crystal, space group, case, method, MFA Néel temperature from force-theorem Jij [K]
CsCoO2, Cmce, transition: Néel, "PBE force theorem, mean field", 841
Fe2Ti2GeAs, Pmc21, transition: Néel, "PBE force theorem, mean field", 759